First-principles data

## CrSb₃Se₆S₂ (C2/m)
PBEsol+DMFT results
largest screened d-shell local moment in the paramagnetic phase: 2.736 μB
largest instantaneous d-shell magnetic moment: 3.081 μB

## WNbRuCu (P2/m)
PBEsol+DMFT results
largest screened d-shell local moment in the paramagnetic phase: 0.091 μB
largest instantaneous d-shell magnetic moment: 1.718 μB
mass enhancement m*/m: 1.084

## Ag₃Mn₃VS₈ (R3̄m)
PBEsol+DMFT results
largest screened d-shell local moment in the paramagnetic phase: 3.505 μB
largest instantaneous d-shell magnetic moment: 3.698 μB

## CoPt₂Al₂ (Imm2)
PBEsol+DMFT results
largest screened d-shell local moment in the paramagnetic phase: 0.302 μB
largest instantaneous d-shell magnetic moment: 1.436 μB
mass enhancement m*/m: 1.320

## WCrPt₆ (Pmm2)
PBEsol+DMFT results
largest screened d-shell local moment in the paramagnetic phase: 3.501 μB
largest instantaneous d-shell magnetic moment: 3.759 μB

## MnNbAl (P6₃/mmc)
PBEsol+DMFT results
largest screened d-shell local moment in the paramagnetic phase: 2.398 μB
largest instantaneous d-shell magnetic moment: 2.918 μB

## Sc₂RuNi (P4/mmm)
PBEsol+DMFT results
largest screened d-shell local moment in the paramagnetic phase: 0.030 μB
largest instantaneous d-shell magnetic moment: 1.425 μB
mass enhancement m*/m: 1.091

## MoMnCo6 (P-6m2)
PBEsol+DMFT results
largest screened d-shell local moment in the paramagnetic phase: 2.283 μB
largest instantaneous d-shell magnetic moment: 2.934 μB
mass enhancement m*/m: 2.412

## FeCo3Al4 (P4/mmm)
PBEsol+DMFT results
largest screened d-shell local moment in the paramagnetic phase: 0.482 μB
largest instantaneous d-shell magnetic moment: 1.687 μB

## CrIr₃ (Pm3̄m)
PBEsol+DMFT results
largest screened d-shell local moment in the paramagnetic phase: 1.083 μB
largest instantaneous d-shell magnetic moment: 2.305 μB

## gamma′-Ni₄N, (001) plane strained biaxially by -2.4%, remaining dimensions unchanged
PBEsol+DMFT results
largest screened d-shell local moment in the paramagnetic phase: 0.765 μB
largest instantaneous d-shell magnetic moment: 1.063 μB

## V₂Al (I4/mmm)
PBEsol+DMFT results
largest screened d-shell local moment in the paramagnetic phase: 0.289 μB
largest instantaneous d-shell magnetic moment: 1.910 μB
mass enhancement m*/m: 1.347

## Mn₃Sn (Fm3̄m)
PBEsol+DMFT results
remark: not the ground state
largest screened d-shell local moment in the paramagnetic phase: 3.677 μB
largest instantaneous d-shell magnetic moment: 3.803 μB

## Fe₃PtPd₂Ni₂ (Amm2), -1% isotropic strain within the (010) plane
PBEsol+DMFT results
largest screened d-shell local moment in the paramagnetic phase: 2.722 μB
largest instantaneous d-shell magnetic moment: 2.889 μB

## CsMnBr₃ (P6₃/mmc), +1% isotropic strain within the (0001) plane
PBEsol+DMFT results
remark: not the ground state
largest screened d-shell local moment in the paramagnetic phase: 4.846 μB
largest instantaneous d-shell magnetic moment: 4.862 μB

## D019 Ti₃Sn, +1% isotropic strain within the (0001) plane
PBEsol+DMFT results
largest screened d-shell local moment in the paramagnetic phase: 0.266 μB
largest instantaneous d-shell magnetic moment: 1.695 μB
mass enhancement m*/m: 1.307

## Cr₃Fe (Pm3̄n)
PBEsol+DMFT results
largest screened d-shell local moment in the paramagnetic phase: 0.618 μB
largest instantaneous d-shell magnetic moment: 1.965 μB
mass enhancement m*/m: 1.469

## ε-Ti2N (P42/mnm)
PBEsol+DMFT results
largest screened d-shell local moment in the paramagnetic phase: 0.105 μB
largest instantaneous d-shell magnetic moment: 1.562 μB
mass enhancement m*/m: 1.185

## Ta₃VW₄ (P4/mmm), (110) surface, t_film = 4.5 Å
PBEsol+DMFT results
largest screened d-shell local moment in the paramagnetic phase: 0.222 μB
largest instantaneous d-shell magnetic moment: 1.835 μB
mass enhancement m*/m: 1.036

## ScVB4 (Immm)
PBEsol+DMFT results
largest screened d-shell local moment in the paramagnetic phase: 0.121 μB
largest instantaneous d-shell magnetic moment: 1.784 μB
mass enhancement m*/m: 1.172

## Sc₈Co₆GaGe (I4/mmm)
PBEsol+DMFT results
largest screened d-shell local moment in the paramagnetic phase: 0.322 μB
largest instantaneous d-shell magnetic moment: 1.436 μB
mass enhancement m*/m: 1.486

## TaCo₃ (P6₃/mmc), (101̄0) surface, t_film = 8.8 Å
PBEsol+DMFT results
largest screened d-shell local moment in the paramagnetic phase: 0.781 μB
largest instantaneous d-shell magnetic moment: 1.579 μB
mass enhancement m*/m: 1.821

## Ti₅CN₄ (P6̄m2)
PBEsol+DMFT results
largest screened d-shell local moment in the paramagnetic phase: 0.221 μB
largest instantaneous d-shell magnetic moment: 1.475 μB
mass enhancement m*/m: 1.255

## TaMoC2 (P-3m1), neutral Mo vacancy, 36-atom cell
PBEsol+DMFT results
largest screened d-shell local moment in the paramagnetic phase: 0.177 μB
largest instantaneous d-shell magnetic moment: 1.743 μB

## RbCrSe₂ (I4̄m2)
PBEsol+DMFT results
largest screened d-shell local moment in the paramagnetic phase: 3.001 μB
largest instantaneous d-shell magnetic moment: 3.353 μB

## Sr₃V₂Se₇ (I4/mmm), at a pressure of 1.5 GPa
PBEsol+DMFT results
largest screened d-shell local moment in the paramagnetic phase: 1.077 μB
largest instantaneous d-shell magnetic moment: 2.027 μB
mass enhancement m*/m: 1.924

## TiAuZn4 (P6/mmm), on the lattice of ZrAuZn4
PBEsol+DMFT results
largest screened d-shell local moment in the paramagnetic phase: 0.461 μB
largest instantaneous d-shell magnetic moment: 1.852 μB
mass enhancement m*/m: 1.309

## PdO₂ (R3̄m), lattice parameters set to NiO₂ values
PBEsol+DMFT results
largest screened d-shell local moment in the paramagnetic phase: 0.000 μB
largest instantaneous d-shell magnetic moment: 1.093 μB

## V₃Al₂C₂N₃ (R3m)
PBEsol+DMFT results
largest screened d-shell local moment in the paramagnetic phase: 0.690 μB
largest instantaneous d-shell magnetic moment: 1.882 μB
mass enhancement m*/m: 1.524

## MoAgCl₆ (R3̄), [11̄00] axis strained uniaxially by +1%
PBEsol+DMFT results
largest screened d-shell local moment in the paramagnetic phase: 0.942 μB
largest instantaneous d-shell magnetic moment: 1.881 μB
mass enhancement m*/m: 1.664

## CaYCo₂Si (Imm2)
PBEsol+DMFT results
largest screened d-shell local moment in the paramagnetic phase: 0.205 μB
largest instantaneous d-shell magnetic moment: 1.373 μB
mass enhancement m*/m: 1.295

## MnFe₄PdPt₂ (Pmmm)
PBEsol+DMFT results
largest screened d-shell local moment in the paramagnetic phase: 3.574 μB
largest instantaneous d-shell magnetic moment: 3.736 μB